DFT results

r2SCAN gives orthorhombic silicon carbide [I2_12_12_1] a conventional cell volume of 175.7 Å³, a number of atoms in the cell of 16 and a volume per atom of 10.98 Å³. SevenNet-0 (machine-learned potential) gives tetragonal TaMo6 [I4/mmm] a conventional cell volume (14 atoms) of 228.4 Å³. PBE gives orthorhombic TiVO3 [Pnma] a conventional cell volume (Z = 4) of 179.0 Å³. MACE-MPA-0 (machine-learned potential) gives tetragonal La2ScRuO6 [P4/mmm] a conventional cell volume of 130.5 Å³, a number of atoms in the cell of 10 and a volume per atom of 13.05 Å³. r2SCAN predicts that orthorhombic Ga2Al2PAs3 [Pmm2] has a conventional cell volume (8 atoms) of 177.4 Å³. PET-OMAD-S+D3(BJ) (machine-learned potential) gives Cu4Zr2Se5S [Cm] a conventional cell volume of 445.7 Å³ and a number of formula units Z of 2. SevenNet-l3i5 (machine-learned potential) predicts that orthorhombic Ca2CuS3 [Immm] has a conventional cell volume of 254.6 Å³ and a number of formula units Z of 2. PET-MAD-S 1.6 (machine-learned potential) gives tetragonal rubidium tetrachloropalladate [P4/mmm] a conventional cell volume (Z = 1) of 226.5 Å³. HSE06 predicts that PbO [P4/nmm] has a conventional cell volume (Z = 2) of 89.12 Å³. r2SCAN gives tetragonal CoAu2Ni2 [I4mm] a conventional cell volume of 134.4 Å³ and a number of formula units Z of 2. r2SCAN gives triclinic Ce3EuErN5 [P-1] a conventional cell volume (Z = 2) of 317.4 Å³. HSE06+D3 predicts that rhombohedral InAsO3 [R-3] has a conventional cell volume (hexagonal axes, 30 atoms) of 437.1 Å³ and a volume per atom of 14.57 Å³.